Computed values

## Mg₂HfRh₅B₂ (P4/mbm, no. 127)
DFT (r2SCAN) results
energy above the ground-state hull: 65 meV/atom
atomization energy per atom: 5.61 eV atom⁻¹
N(E_F): 0.23 per eV per atom
γ_band: 5.5 mJ/(mol K²)
D_calc: 9.33 g/cm^3
formation energy with SOC: -0.673 eV atom⁻¹

## GdY2Mg3ZnTl2 (Amm2)
DFT (r2SCAN) results
energy above the ground-state hull: 0.0 meV/atom
atomization energy per atom: 2.97 eV atom⁻¹
N(E_F): 0.38 per eV per atom
γ_band: 8.10 mJ/(mol K²)
D_calc: 6.62 g/cm^3
formation energy with SOC: -0.444 eV atom⁻¹

## Ca2Cu3Zn4Al (P-4m2)
DFT (r2SCAN) results
energy above the ground-state hull: 86 meV/atom
atomization energy per atom: 2.73 eV atom⁻¹
N(E_F): 0.46 per eV per atom
γ_band: 10.8 mJ/(mol K²)
D_calc: 5.25 g/cm^3

## Y₄Ni₂GaGe₄ (C2/m, no. 12)
DFT (r2SCAN) results
energy above the ground-state hull: 12 meV/atom
atomization energy per atom: 4.86 eV atom⁻¹
N(E_F): 0.32 per eV per atom
γ_band: 8.2 mJ/(mol K²)
D_calc: 6.50 g/cm^3